Simulation summary

h-Al2Ti (under biaxial strain of +0.75% in the (100) plane) was studied in PBEsol+DMFT, where its Sommerfeld constant equals 3.045 mJ/(mol K²). ZnRh2Nb (space group I4/mmm, No. 139) was studied in PBEsol+DMFT, where its Sommerfeld constant equals 3.668 mJ/(mol K²). Within PBEsol+DMFT, HfFe2In (space group P4/mmm) is found to have a Sommerfeld constant of 34.444 mJ/(mol K²). Ni3PtSr2 (space group R-3m, No. 166) was studied in PBEsol+DMFT, where its Sommerfeld constant equals 21.648 mJ/(mol K²).